compound & symmetry & method & 5d-projected electron count per La site in the occupied bands & barycentre of the filled part of the La 5d band referenced to the Fermi energy [eV] & 4f-projected electron count per La site in the occupied bands & barycentre of the filled part of the La 4f band referenced to the Fermi energy [eV] & 3d-projected electron count per Mn site in the occupied bands & barycentre of the filled part of the Mn 3d band referenced to the Fermi energy [eV] \\
\hline
LaMn4Sn6 & I-42m & DFT (r2SCAN) & 2.2 & -2.49 & 0.2 & -1.35 & 5.8 & -2.80 \\